Computed values

formula  symmetry  functional  cell volume V [Å³]  number of formula units Z
CaEuO(BO3)  #62  r²SCAN  374.9  4
Sc3Ag2Ir  P-3m1  PBEsol  108.9  1